Nb2TiSiC4 in P3m1, #156 was studied in DFT-r2SCAN, where its cell volume V equals 103.4 Å³, its number of atoms in the cell equals 8 and its volume per atom equals 12.93 Å³.
Within DFT-HSE06, TiNb5W2Al4 in I4mm is found to have a conventional cell volume of 396.1 Å³ and a number of atoms in the cell of 24.
WMoS3Se in Cm, #8 was studied in PBE+D3(BJ), where its conventional cell volume equals 215.3 Å³, its number of formula units Z equals 2 and its volume per atom equals 17.94 Å³.
Within r2SCAN+rVV10, Zr2TaTe2 in I4/mmm, #139 is found to have a volume of the unit cell (Z = 2) of 242.6 Å³ and a volume per atom of 24.26 Å³.
BaHfS3 in R-3c was studied in vdW-DF-C09, where its volume of the unit cell (hexagonal axes) equals 722.8 Å³ and its number of atoms in the cell equals 30.
Within PET-OMat-S (machine-learned potential), Sc2In3GaN6 in Cm, #8 is found to have a volume of the conventional unit cell of 290.4 Å³, a number of formula units Z of 2 and a volume per atom of 12.10 Å³.
ScYAl2O6 in P-3m1, #164 was studied in PET-OMat-S (machine-learned potential), where its cell volume V (10 atoms) equals 113.0 Å³.
thortveitite-type magnesium diarsenate was studied in r2SCAN+rVV10, where its unit cell volume (22 atoms) equals 257.4 Å³ and its volume per atom equals 11.70 Å³.